Computed values

DFT-r2SCAN predicts that BaPt3GeSb in #63 has a Fermi-level DOS projected onto Ba 5d orbitals (per eV per Ba atom) of 0.32, a Fermi-level DOS projected onto Pt 5d orbitals (per eV per Pt atom) of 0.19, a Fermi-level DOS projected onto Ge 4s orbitals (per eV per Ge atom) of 0.035, a Fermi-level DOS projected onto Ge 4p orbitals (per eV per Ge atom) of 0.34, a Fermi-level DOS projected onto Sb 5s orbitals (per eV per Sb atom) of 0.075 and a Fermi-level DOS projected onto Sb 5p orbitals (per eV per Sb atom) of 0.42.
r²SCAN + spin-orbit coupling gives SrCa2S3 in #71 a Δ_SO of 0.096 eV, a spin-splitting energy ΔE (VB) of 0.00 meV, a valence-band linear Rashba/Dresselhaus spin-splitting coefficient of 0.00 eV Å, a conduction-electron spin splitting of 0.00 meV and a conduction-band spin-splitting coefficient α of 0.00 eV Å.